Computed values

## Ba2Sn4Te5Se [P-3m1], carriers: both
PBEsol, with the gap widened to HSE06's results
electronic dielectric constant with a scissor shift to the HSE06 band gap: 18.0
ε_static (Eg widened to the HSE06 value): 651.1

## CuZn2GaS4 [I-42m]
PBEsol, with the gap widened to HSE06's results
electronic dielectric constant with a scissor shift to the HSE06 band gap: 5.9
ε_static (Eg widened to the HSE06 value): 8.7